Heusler HfPd2Al [Fm-3m]
functional: PBEsol
remark: without LO-TO splitting
maximum zone-center phonon frequency (no LO-TO splitting): 242 cm^-1